Simulation summary

According to M05, Mg2PbS3 in P-3m1 (+2% biaxial strain in the (0001) plane, other dimensions held) has a computed smallest direct gap of 3.221 eV. According to r²SCAN, MnPt$_4$Cu$_4$ in I4/mmm has an electrons per atom (filled shells, Mn 3d) of 5.5, a band centre from the Fermi level (filled shells, Mn 3d) of -2.93 eV, an electrons per atom (filled shells, Pt 5d) of 9.1, a band centre from the Fermi level (filled shells, Pt 5d) of -3.19 eV, an electrons per atom (filled shells, Cu 3d) of 9.7 and a band centre from the Fermi level (filled shells, Cu 3d) of -2.61 eV.